DFT results

Q: What does DFT (r2SCAN) give for Al1 As2 Ga1 in P3m1?
A: The cell volume (4 atoms) is 91.29 Å³.

Task: estimate the DFT (r2SCAN) result for Co1 Ga3 Ni2 in P-3m1.
Answer: cell volume V (Z = 1) 71.82 Å³

Task: estimate the PBE+D3(BJ) result for Mo1 Se6 Te2 W3 in Pmm2.
Answer: unit cell volume 252.0 Å³ and number of atoms in the cell 12

Task: estimate the MACE-MPA-0 (machine-learned potential) result for Co4 Ge1 Pt1 in P-6m2.
Answer: unit cell volume 74.72 Å³, number of formula units Z 1 and volume per atom 12.45 Å³

Task: estimate the DFT-PBEsol result for K2 Mo1 O4 in Fd-3m.
Answer: cell volume V 969.9 Å³, number of formula units Z 8 and volume per atom 17.32 Å³

Task: estimate the DFT (r2SCAN) result for Pd2 Si1 Zn1 in P2$_{1}$.
Answer: unit cell volume (Z = 4) 225.0 Å³

Task: estimate the PET-MAD-S 1.6 (machine-learned potential) result for B1 Ga1 P2 in Cm.
Answer: unit cell volume (Z = 6) 371.2 Å³

Q: What does DFT-PBE give for C8 Hf1 Si7 in P3m1?
A: The cell volume is 178.6 Å³ and the number of atoms in the cell is 16.

Task: estimate the WC result for Al1 Zn3 in Pm-3m.
Answer: cell volume 56.95 Å³ and number of formula units Z 1

Q: What does DFT (r2SCAN) give for Ba1 H1 Lu1 O2 in P3$_{1}$?
A: The volume of the conventional unit cell is 470.4 Å³ and the number of atoms in the cell is 30.

Task: estimate the DFT-PBE result for Li2 O6 Sb1 Ta1 in R-3.
Answer: cell volume V (hexagonal axes) 324.1 Å³ and number of atoms in the cell 30

Q: What does PET-MAD-S 1.6 (machine-learned potential) give for Au6 Ge1 Sr2 in Fm-3m?
A: The volume of the conventional unit cell (36 atoms) is 808.8 Å³.

Q: What does PET-OMat-S (machine-learned potential) give for C1 N1 Ru1 Ti1 in P3m1?
A: The conventional cell volume (4 atoms) is 40.69 Å³.

Q: What does DFT-PBE give for Bi3 Co4 Sb1 Zr4 in P-43m?
A: The volume of the conventional unit cell is 237.3 Å³ and the number of atoms in the cell is 12.

Q: What does GAM give for Pb2 Ru1 in P4/mmm?
A: The volume of the unit cell is 78.51 Å³ and the number of formula units Z is 1.

Q: What does DFT-PBEsol give for CaZnP in C2/m?
A: The unit-cell volume (12 atoms) is 246.6 Å³.